DFT results

Crystal	Symmetry	System	Method	Remark	Result
VCo3	Pm-3m	Au substituting for Co, 1 in 24	r²SCAN+rVV10	-	DOS near EF (about ±0.4 eV) 0.802 states/eV per atom
Hf4InN	P2/m	-	r2SCAN	-	C_abs/V of a small sphere in water (400–700 nm) 15 μm²/μm³; C_abs/V of a small sphere in water (700–1350 nm) 5.1 μm²/μm³
bcc Li(110)/monoclinic Ga2O3(100)	-	-	r²SCAN+rVV10	this method failed a lab check: work of separation	work of separation 1.33 J/m^2
rhombohedral HfS2 (hafnium disulphide)	No. 166	+1% axial strain in the [0001] direction	HSE06+D3	-	calculated direct band gap 2.957 eV; energy difference ΔE with respect to the unstrained lattice 0.013 meV per atom; uniaxial normal stress (compression negative) 0.198 GPa
tetragonal Ca2Pt4Ga3Sn	No. 115	-	r2SCAN	-	shear elastic modulus 30.0 GPa; modulus of elasticity in tension 82.8 GPa; Poisson's ratio ν 0.38; density ρ 10.2 g/cm³; B 113 GPa; elastic anisotropy (universal index) 0.63
tetragonal KSn2Br5 (001)	No. 140	a half-occupied layer of Sn2Br termination above 2 Br	r²SCAN+rVV10	-	specific surface energy 0.29 J/m^2
monoclinic C38H32As2	No. 5	-	r²SCAN+rVV10	-	me* 8.80 m_e
orthorhombic CoNb4Te4	No. 55	-	r²SCAN+rVV10	-	magnitude of the spin contribution to the cobalt magnetic moment in the presence of SOC 1.28 μB
orthorhombic WRuCu2Al6 (010)	No. 38	6.4 Å thin film	HSE06	-	E_vac − EF 4.58 eV
monoclinic NiPdTe2Se2 (001)	No. 6	without spin polarization	r²SCAN+rVV10	-	specific surface energy 0.36 J/m^2
tetragonal Fe4Pt5Au	No. 123	-	r2SCAN	-	DOS(EF) 0.63 per eV per atom
monoclinic Y3IrO7	No. 11	-	r2SCAN	-	B/G 1.90; longitudinal sound velocity vL 6.27 km/s; transverse elastic wave velocity vt 3.49 km/s; average acoustic velocity 3.88 km/s; Debye temperature (ΘD) 495 K; minimum phonon thermal conductivity 1.4 W/(m·K)
hexagonal Nd2Co12P7	No. 174	-	r2SCAN	-	single-crystal elastic constant C11 343 GPa; single-crystal elastic constant C12 134 GPa; single-crystal elastic constant C13 117 GPa; single-crystal elastic constant C33 302 GPa; single-crystal elastic constant C44 108 GPa
tetragonal VPt12Ga3	No. 123	-	r2SCAN	-	largest spin magnetic moment in an atom-centered sphere 1.29 μB
tetragonal HgTaO3	No. 98	-	HSE06	-	calculated smallest direct gap 4.39 eV
monoclinic NaCa3GdPd11O16	No. 8	-	r2SCAN	the magnetic order is undecided	highest magnetic moment on any atom 6.89 μB; net magnetization 0.21 T; energy change from FM to the most stable non-FM ordering -3 meV per magnetic atom
wurtzite indium(III) nitride	-	-	HSE06 + SOC	-	ratio of electrical conductivity to relaxation time at 600 K without doping 0.0093 ×10¹⁸ per Ω m s; ratio of electrical conductivity to relaxation time at 900 K without doping 0.14 ×10¹⁸ per Ω m s
Li2Ag2MgF6	C2/m	-	r2SCAN	-	me* 0.72 m_e
triclinic CsPb2NpCl8	No. 2	-	r²SCAN+rVV10	-	μ_Np 3.67 μB
trigonal GaInAl2O6	No. 164	-	r2SCAN	-	me* 0.30 m_e
monoclinic BaSrSb2	No. 8	-	r²SCAN+rVV10	-	principal EFG component Vzz at the Ba site 6.45 ×10²¹ V/m²; quadrupole asymmetry parameter for barium 0.03; Ba quadrupolar coupling constant CQ (absolute value) 36.8 MHz; highest nuclear quadrupole resonance frequency of barium 18.4 MHz; principal EFG component Vzz at the Sr site 2.46 ×10²¹ V/m²; quadrupole asymmetry parameter for strontium 0.43
orthorhombic CaYCuTe2Se	No. 63	-	r²SCAN+rVV10	-	mean Bader charge on calcium atoms 1.50 e; mean Bader charge on yttrium atoms 1.86 e; mean Bader charge on copper atoms 0.20 e; mean Bader charge on tellurium atoms -1.16 e; mean Bader charge on selenium atoms -1.25 e
monoclinic MgZn2(AsO4)2	No. 14	Mo_As center, in the growth limit that most favours this defect	r²SCAN with HSE06 band edges	-	formation energy (EF = Eg/2) 0.07 eV
rhombohedral RbYO2	No. 166	Cr_Y center	r²SCAN with HSE06 band edges	-	trap level Et − Ev (0/−) 4.28 eV; trap depth Ec − Et (0/−) 0.88 eV
ethylene glycol (C2H6O2)	-	V_O center, Wyckoff position 4a at (0.01, 0.65, 0.89), chemical potentials set by the host's decomposition phases	r²SCAN+rVV10 with HSE06 band edges	Its formation energy is below zero at every Fermi level, so either the crystal takes up this defect in bulk, or a competing phase that would limit it isn't listed	defect formation energy of the +2 charge state for EF at the valence band edge -3.21 eV; defect formation energy of the +1 charge state for EF at the valence band edge -1.08 eV; defect formation energy of the 0 charge state for EF at the valence band edge -0.24 eV; defect formation energy of the -1 charge state for EF at the valence band edge 6.92 eV
trigonal RbPbIrBr6	No. 163	-	r²SCAN+rVV10	-	principal EFG component Vzz at the Br site 36.6 ×10²¹ V/m²; quadrupole asymmetry parameter for bromine 0.52; Br quadrupolar coupling constant CQ (absolute value) 273 MHz; highest nuclear quadrupole resonance frequency of bromine 143 MHz
Ag2Au4Zn3	C2/m	-	r2SCAN	metallic, and in good metals electrons carry most of the heat	B/G 4.93; longitudinal sound velocity vL 3.43 km/s; transverse elastic wave velocity vt 1.37 km/s; average acoustic velocity 1.55 km/s; Debye temperature (ΘD) 183 K; minimum phonon thermal conductivity 0.54 W/(m·K)
LaPdScSe3	P21/m	holes	r²SCAN + SOC	The undoped crystal's own electrons and holes change the coefficient by 10 μV/K or more up to 10²⁰ per cm³ at 300 K, up to 10²⁰ at 600 K and up to 10²⁰ at 900 K, and the second set's often at heavier doping and lower temperature too. Those values, of which some even have their sign reversed, hang on the overlap, and on giving electrons and holes the same relaxation time. r2SCAN can close a real gap. HSE06 gives these bands a gap of 0.21 eV	thermopower at 300 K for a doping level of 1e+18 cm⁻³ -18 μV K⁻¹; thermopower at 300 K for a doping level of 1e+19 cm⁻³ -5 μV K⁻¹; thermopower at 300 K for a doping level of 1e+20 cm⁻³ 72 μV K⁻¹
rhombohedral Ga2AlS4	No. 166	-	r²SCAN+rVV10	-	net magnetic moment μ 0.00 μB per atom
hexagonal BaLaSi4N7	No. 186	-	r2SCAN	-	Ba RMS displacement per axis at 0 K 0.036 Å; La RMS displacement per axis at 0 K 0.032 Å; Si RMS displacement per axis at 0 K 0.041 Å; N RMS displacement per axis at 0 K 0.055 Å
cubic RbHfO3	No. 221	-	r2SCAN	-	density ρ 7.03 g/cm³; energy above the convex hull of competing phases 162 meV per atom; cohesive energy (E_coh) 5.77 eV/atom; N(EF) 0.55 per eV per atom
monoclinic La2GeRuO8	No. 5	-	r2SCAN	-	me* (DOS) 5.4 m_e; conduction band effective density of states Nc at 300 K 3.1e+20 cm⁻³; CB1–CB2 separation within the CBM spin channel 0.11 eV; hole effective mass 6.9 m_e; mdh* 7.8 m_e; NV (300 K) 5.5e+20 cm⁻³